Ti₅Nb₂Pt intermetallic in I4/mmm, no. 139; r²SCAN; logarithmic derivative of the magnetic moment with respect to volume: 3.69
triclinic CaGe₂O₅, Ge antisite on the Ca site (GeCa); r2SCAN with HSE06 band edges (remark: further charges may be stable); (0/+2) CTL above the VBM: 1.96 eV; (0/+2) CTL below the CBM: 2.67 eV
scandium gallium aluminum nitride ScGaAl₂N₄ in Cmmm, no. 65, +1.5% uniaxial strain along [100]; PET-OMAD-S (machine-learned potential); V/N: 9.4 Å³ per atom
Er6Zn23Ge in Fm-3m; r²SCAN; imaginary part of the dielectric constant due to interband transitions at 0.5 eV: 102; imaginary part of the dielectric constant due to interband transitions at 0.75 eV: 69; imaginary part of the dielectric constant due to interband transitions at 1 eV: 42; imaginary part of the dielectric constant due to interband transitions at 1.25 eV: 36; imaginary part of the dielectric constant due to interband transitions at 1.5 eV: 27; imaginary part of the dielectric constant due to interband transitions at 2 eV: 25
MoWC2 in P63/mmc; r²SCAN; ΔH_f: -0.08 eV per atom
hafnon (HfO₄Si), P substituting for Si next to a Si vacancy (PSi–VSi); HSE06 (remark: P_Si–v_Si(-3) may not be converged; P_Si–v_Si(-5) has rearranged away from the named sites; P_Si–v_Si(-5) may not be converged; P_Si–v_Si can rearrange into a lower defect); (−5/−3) CTL above the VBM: 6.54 eV; (−5/−3) CTL below the CBM: 0.70 eV
Ti₃TaZn intermetallic in C2/m, no. 12; r²SCAN; density of states at the Fermi level with spin-orbit coupling: 0.89 per eV per atom; cohesion energy calculated with SO coupling: 4.63 eV per atom
Li₂S₄SiSn in I4̄2m, no. 121; HSE06; V/N: 19.8 Å³ per atom
iridium palladium germanide IrPdGe₂ in Pmc2₁, no. 26; r²SCAN; interband ε_2 averaged over 800–2500 nm: 23
O₄SiZr in I4₁/amd, no. 141, O vacancy next to a H interstitial (V_O–Hᵢ); HSE06; (−2/−1) CTL above the VBM: 5.56 eV; (−2/−1) CTL below the CBM: 0.89 eV; (−3/−2) CTL above the VBM: 6.16 eV; (−3/−2) CTL below the CBM: 0.30 eV
LiAg2SO4F in P-42m; TPSS (remark: doubtful: the cell and its end members may not have kept one structure); ΔH_mix relative to Ag₃SO₄F (P4̄3m) and Li₃SO₄F (P4̄3m): 16.14 meV atom⁻¹
GaCu₃ intermetallic in Pm3̄m, no. 221; LDA (remark: without LO-TO splitting); highest-frequency Γ mode without LO–TO splitting: 244 cm^-1